Calculated properties

LDA predicts that the (100) surface of SiGe5 (I-4m2) (6.0 Å film, hydrogen-capped) has an E_vac − E_CBM of 2.81 eV.
r2SCAN+rVV10 gives Ca2AsCl (R-3m) a volumetric mass density of 3.03 g/cm^3, a formation energy with respect to competing phases of 24 meV per atom and a cohesive energy (E_coh) of 4.15 eV/atom.